Compound & Symmetry & Method & Reflectance (450 nm) [%] & Reflectance (550 nm) [%] & Reflectance (633 nm) [%] & Reflectance (650 nm) [%] \\
\hline
HfTiFeIr & F$\bar{4}$3m, no. 216 & r2SCAN & 50 & 54 & 57 & 56 \\